{"formula": "AlIn2Y3", "sg": "P4/mmm, tetragonal", "xc": "HSE", "volume of the conventional unit cell [Å³]": 152.6, "number of atoms in the cell": 6, "volume per atom [Å³]": 25.44}
{"formula": "AuPdCa2", "sg": "Fm-3m, cubic", "xc": "HSE", "volume of the conventional unit cell (16 atoms) [Å³]": 373.4}
{"formula": "wurtzite BP", "xc": "LDA", "volume of the conventional unit cell (4 atoms) [Å³]": 45.36}
{"formula": "In2Co3O8", "sg": "C2/m, monoclinic", "xc": "GGA-PBEsol", "volume of the conventional unit cell (26 atoms) [Å³]": 269.4}
{"formula": "PdRh", "sg": "P4/mmm, tetragonal", "xc": "GGA-PBEsol", "volume of the conventional unit cell (2 atoms) [Å³]": 28.22, "volume per atom [Å³]": 14.11}
{"formula": "GaNiTb", "sg": "Pnma, orthorhombic", "xc": "r²SCAN", "volume of the conventional unit cell [Å³]": 213.2, "number of atoms in the cell": 12}
{"formula": "Na2KSb", "sg": "Fm-3m, cubic", "xc": "HSE", "volume of the conventional unit cell (16 atoms) [Å³]": 461.1, "volume per atom [Å³]": 28.82}
{"formula": "Sn2PtS6", "sg": "P-3m1", "xc": "PET-OMat-S+D3(BJ) (machine-learned potential)", "volume of the conventional unit cell [Å³]": 186.0, "number of formula units Z": 1, "volume per atom [Å³]": 20.67}
{"formula": "Sr2TiRuO6", "sg": "P4/mmm", "xc": "MACE-MPA-0 (machine-learned potential)", "volume of the conventional unit cell (10 atoms) [Å³]": 124.4}
{"formula": "ordered Sc0.5Ga0.5N", "sg": "P4/mmm, tetragonal", "xc": "GGA-PBEsol", "volume of the conventional unit cell [Å³]": 41.69, "number of atoms in the cell": 4}
{"formula": "Cu5Au", "sg": "P-62m, hexagonal", "xc": "EAM (force field)", "volume of the conventional unit cell [Å³]": 76.71, "number of formula units Z": 1}
{"formula": "Ga4Ru2Y3", "sg": "C2/m, monoclinic", "xc": "r²SCAN", "volume of the conventional unit cell [Å³]": 360.5, "number of atoms in the cell": 18, "volume per atom [Å³]": 20.03}
{"formula": "Li3AsF6", "sg": "P-1, triclinic", "xc": "r²SCAN", "volume of the conventional unit cell [Å³]": 227.6, "number of atoms in the cell": 20}
{"formula": "2H-WSe2", "xc": "RPBE", "remark": "it relaxed far from the starting structure", "volume of the conventional unit cell (6 atoms) [Å³]": 170.1}
{"formula": "Ru6TaTi5", "sg": "Cmmm, orthorhombic", "xc": "GGA-PBEsol", "volume of the conventional unit cell [Å³]": 344.3, "number of formula units Z": 2}
{"formula": "Cu2ZnNiO5", "sg": "Cm", "xc": "r2SCAN+U", "volume of the conventional unit cell (Z = 16) [Å³]": 1420}